Crystal & Symmetry & Functional & Result \\
\hline
Ga2Al3Sb5 & Imm2 & r²SCAN & unit cell volume (20 atoms) 585.7 Å³ \\
Ta2MoOs & Fm-3m & SevenNet-l3i5 (machine-learned potential) & unit cell volume (16 atoms) 263.7 Å³ \\
LuIrCoIn & Imm2 & GGA-PBEsol & unit cell volume (8 atoms) 131.2 Å³ \\
HfTi2VO8 & Cmmm & CHGNet 0.3.0 (machine-learned potential) & unit cell volume (Z = 2) 266.2 Å³; volume per atom 11.09 Å³ \\